DFT results

According to GFN1-xTB (tight binding), SnSiGe2 [Pm, monoclinic] has a volume of the unit cell of 304.5 Å³ and a number of formula units Z of 3.